Simulation summary

According to r2SCAN meta-GGA, RbLaF4 (Pnma) has a density-of-states mass of conduction electrons of 36 m_e, a N_C (300 K) of 5.4e+21 per cm³, a gap to the next-higher conduction band of 0.00 eV, a hole mass of 17 m_e, a hole DOS effective mass of 22 m_e and an effective density of states at the valence band edge at 300 K of 2.6e+21 per cm³.

At the r²SCAN+rVV10 level, HgAlCl4 (P-1) shows a density-of-states mass of conduction electrons of 2.0 m_e, a N_C (300 K) of 7.2e+19 per cm³, a gap to the next-higher conduction band of 2.26 eV, a hole mass of 4.8 m_e, a hole DOS effective mass of 9.4 m_e and an effective density of states at the valence band edge at 300 K of 7.2e+20 per cm³.

At the r²SCAN+rVV10 level, Ca2AsP (R3m) shows a density-of-states mass of conduction electrons of 0.40 m_e, a N_C (300 K) of 6.4e+18 per cm³, a gap to the next-higher conduction band of 1.37 eV, a hole mass of 0.58 m_e, a hole DOS effective mass of 0.89 m_e and an effective density of states at the valence band edge at 300 K of 2.1e+19 per cm³.

According to r2SCAN meta-GGA, MnPdS4 (Imma) has a density-of-states mass of conduction electrons of 1.0 m_e, a N_C (300 K) of 2.5e+19 per cm³, a separation between the lowest conduction band and the next one of the same spin of 0.00 eV, a hole mass of 0.82 m_e, a hole DOS effective mass of 1.2 m_e and an effective density of states at the valence band edge at 300 K of 3.4e+19 per cm³.

At the r²SCAN+U level, RbBiCoF6 (P3) shows a density-of-states mass of conduction electrons of 4.0 m_e, a N_C (300 K) of 2e+20 per cm³, a separation between the lowest conduction band and the next one of the same spin of 0.44 eV, an energy offset to the CBM of the other spin channel of 0.38 eV, a hole mass of 8.5 m_e and a hole DOS effective mass of 9.5 m_e.

At the r²SCAN+rVV10 level, BaNpS3 (Pnma) shows a density-of-states mass of conduction electrons of 2.3 m_e, a N_C (300 K) of 8.5e+19 per cm³, a separation between the lowest conduction band and the next one of the same spin of 0.00 eV, an energy offset to the CBM of the other spin channel of 0.96 eV, a hole mass of 2.4 m_e and a hole DOS effective mass of 2.0 m_e.

According to r2SCAN meta-GGA, Rb4OsO4 (I4/m) has a density-of-states mass of conduction electrons of 15 m_e, a N_C (300 K) of 1.4e+21 per cm³, a separation between the lowest conduction band and the next one of the same spin of 0.56 eV, a hole DOS effective mass of 38 m_e, an effective density of states at the valence band edge at 300 K of 5.8e+21 per cm³ and a splitting between the top valence band and the next same-spin band of 0.00 eV.

According to r²SCAN+rVV10, La3CuSiSe7 (P63) has a density-of-states mass of conduction electrons of 1.3 m_e, a N_C (300 K) of 3.6e+19 per cm³, a gap to the next-higher conduction band of 0.40 eV, a hole mass of 1.8 m_e, a hole DOS effective mass of 2.4 m_e and an effective density of states at the valence band edge at 300 K of 9.3e+19 per cm³.

According to r²SCAN+U+rVV10, Rb3W2Cl9 (P6_3/mmc) has a density-of-states mass of conduction electrons of 4.4 m_e, a N_C (300 K) of 2.3e+20 per cm³, a separation between the lowest conduction band and the next one of the same spin of 0.00 eV, a hole mass of 4.0 m_e, a hole DOS effective mass of 7.1 m_e and an effective density of states at the valence band edge at 300 K of 4.8e+20 per cm³.

According to r2SCAN meta-GGA, CsNaHfO3 (Cmcm) has a density-of-states mass of conduction electrons of 0.48 m_e, a N_C (300 K) of 8.4e+18 per cm³, a gap to the next-higher conduction band of 0.68 eV, a hole mass of 2.1 m_e, a hole DOS effective mass of 3.7 m_e and an effective density of states at the valence band edge at 300 K of 1.8e+20 per cm³.

At the r²SCAN+rVV10 level, CsSrSbBr6 (P312) shows a density-of-states mass of conduction electrons of 1.6 m_e, a N_C (300 K) of 5.2e+19 per cm³, a gap to the next-higher conduction band of 0.31 eV, a hole mass of 16 m_e, a hole DOS effective mass of 15 m_e and an effective density of states at the valence band edge at 300 K of 1.4e+21 per cm³.

At the r2SCAN meta-GGA level, La8Ga2Ti2O19 (Pm) shows a density-of-states mass of conduction electrons of 2.1 m_e, a N_C (300 K) of 7.7e+19 per cm³, a gap to the next-higher conduction band of 0.56 eV, a hole mass of 13 m_e, a hole DOS effective mass of 16 m_e and an effective density of states at the valence band edge at 300 K of 1.5e+21 per cm³.

According to r2SCAN meta-GGA, Sr2HfTcO6 (Fm-3m) has a density-of-states mass of conduction electrons of 1.7 m_e, a N_C (300 K) of 5.6e+19 per cm³, a separation between the lowest conduction band and the next one of the same spin of 0.72 eV, a hole mass of 1.7 m_e, a hole DOS effective mass of 3.2 m_e and an effective density of states at the valence band edge at 300 K of 1.4e+20 per cm³.

At the r2SCAN meta-GGA level, Cd2ZnSnF8 (Cmmm) shows a density-of-states mass of conduction electrons of 1.5 m_e, a N_C (300 K) of 4.8e+19 per cm³, a gap to the next-higher conduction band of 1.39 eV, a hole mass of 1.9 m_e, a hole DOS effective mass of 5.0 m_e and an effective density of states at the valence band edge at 300 K of 2.8e+20 per cm³.

At the r²SCAN+rVV10 level, RbMgAuSe2 (Cmme) shows a density-of-states mass of conduction electrons of 0.69 m_e, a N_C (300 K) of 1.4e+19 per cm³, a gap to the next-higher conduction band of 0.17 eV, a hole mass of 0.71 m_e, a hole DOS effective mass of 1.8 m_e and an effective density of states at the valence band edge at 300 K of 6.3e+19 per cm³.

According to r²SCAN+rVV10, SrGdCuTeS2 (Cmcm) has a density-of-states mass of conduction electrons of 1.1 m_e, a N_C (300 K) of 2.9e+19 per cm³, a separation between the lowest conduction band and the next one of the same spin of 0.30 eV, a hole mass of 0.58 m_e, a hole DOS effective mass of 2.1 m_e and an effective density of states at the valence band edge at 300 K of 7.5e+19 per cm³.